First-principles data

[r²SCAN+rVV10] amorphous Ge–S (18 at.% Ge and 82 at.% S) (remark: a learned potential made the glass): mean Born charge (Ge) = 2.42 e, mean Born charge (S) = -0.53 e
[r²SCAN+rVV10] amorphous Al-Hf-Si-Zr-O-N (cation ratio Al:Hf:Si:Zr = 35:24:24:17, N/(N+O) = 0.09) (remark: a learned potential made the glass): mean Born charge (Al) = 2.90 e, mean Born charge (Hf) = 4.73 e, mean Born charge (N) = -2.52 e, mean Born charge (O) = -2.13 e, mean Born charge (Si) = 3.38 e, mean Born charge (Zr) = 4.76 e
[r²SCAN+rVV10] amorphous Nb0.67La0.33Ox (remark: a learned potential made the glass): mean Born charge (La) = 4.57 e, mean Born charge (Nb) = 5.71 e, mean Born charge (O) = -2.45 e
[r²SCAN+rVV10] amorphous indium zinc tin oxide (In0.36Zn0.36Sn0.28O1.46) (remark: a learned potential made the glass): mean Born charge (In) = 3.26 e, mean Born charge (O) = -2.10 e, mean Born charge (Sn) = 3.97 e, mean Born charge (Zn) = 2.14 e
[r²SCAN+rVV10] amorphous Zn57Al18Si18Sn7 oxide (remark: a learned potential made the glass): mean Born charge (Al) = 2.78 e, mean Born charge (O) = -1.90 e, mean Born charge (Si) = 3.21 e, mean Born charge (Sn) = 3.82 e, mean Born charge (Zn) = 2.11 e
[r²SCAN+rVV10] amorphous Ga–Ge–As–Se (29 at.% Ga, 11 at.% Ge, 21 at.% As and 39 at.% Se) (remark: a learned potential made the glass): mean Born charge (As) = -0.58 e, mean Born charge (Ga) = 2.40 e, mean Born charge (Ge) = 1.78 e, mean Born charge (Se) = -1.93 e
[r²SCAN+rVV10] amorphous Al-Si-O-N (cation ratio Al:Si = 65:35, N/(N+O) = 0.5) (remark: a learned potential made the glass): mean Born charge (Al) = 2.73 e, mean Born charge (N) = -2.30 e, mean Born charge (O) = -1.98 e, mean Born charge (Si) = 3.16 e
[r²SCAN+rVV10] amorphous BCNH (atomic ratio B:C:N:H = 20:12:18:50, mass density 1.810 g cm⁻³) (remark: a learned potential made the glass; the glass is under strong stress): mean Born charge (B) = 1.65 e, mean Born charge (C) = -0.38 e, mean Born charge (H) = 0.04 e, mean Born charge (N) = -1.70 e